With r2SCAN+rVV10, we obtain for K2Hg3Ge2Te8 in #5 a first-neighbor distance r(Ge–Te) of 2.56 Å, a first-neighbor distance r(Hg–Te) of 2.68 Å and a first-neighbor distance r(K–Te) of 3.50 Å.

With r2SCAN+rVV10, we obtain for Rb3In2Sb3 in #63 a first-neighbor distance r(In–Sb) of 2.92 Å and a first-neighbor distance r(Rb–Sb) of 3.39 Å.

Calculations on ordered Rb0.75K0.25Cl in #221 with r2SCAN+rVV10 yield a first-neighbor distance r(K–Cl) of 3.24 Å and a first-neighbor distance r(Rb–Cl) of 3.24 Å.

With DFT-r2SCAN, we obtain for CaAl3(BO3)4 in #155 a first-neighbor distance r(B–O) of 1.36 Å, a first-neighbor distance r(Al–O) of 1.84 Å and a first-neighbor distance r(Ca–O) of 2.38 Å.

With DFT-r2SCAN, we obtain for BaNiSn6 in #166 a first-neighbor distance r(Ni–Sn) of 2.57 Å and a first-neighbor distance r(Ba–Sn) of 3.66 Å.

Calculations on Cu2Te2O5Cl2 in #81 with r2SCAN+U yield a first-neighbor distance r(Te–O) of 1.88 Å, a first-neighbor distance r(Cu–O) of 1.94 Å and a first-neighbor distance r(Cu–Cl) of 2.23 Å.

Calculations on FeAgZn6 in #123 with DFT-r2SCAN yield a first-neighbor distance r(Fe–Zn) of 2.64 Å, a minimum Zn–Zn interatomic distance of 2.64 Å and a first-neighbor distance r(Ag–Zn) of 2.71 Å.

With DFT-r2SCAN, we obtain for Sc8CoCu2 in #12 a first-neighbor distance r(Sc–Cu) of 2.56 Å and a first-neighbor distance r(Sc–Co) of 2.67 Å.

With DFT-r2SCAN, we obtain for Sr6AuSn2 in #14 a first-neighbor distance r(Sr–Au) of 3.04 Å and a first-neighbor distance r(Sr–Sn) of 3.41 Å.

Calculations on Ti2Ga in Cmcm with DFT-r2SCAN yield a first-neighbor distance r(Ti–Ga) of 2.71 Å.

With r2SCAN+rVV10, we obtain for C18H10CrN2O6 in P-1 a first-neighbor distance r(H–C) of 1.08 Å, a first-neighbor distance r(C–O) of 1.15 Å, a minimum C–C interatomic distance of 1.35 Å, a first-neighbor distance r(N–C) of 1.37 Å and a first-neighbor distance r(Cr–C) of 1.85 Å.

Calculations on LiIr5Be6 in #71 with DFT-r2SCAN yield a first-neighbor distance r(Ir–Be) of 2.33 Å and a first-neighbor distance r(Li–Be) of 2.49 Å.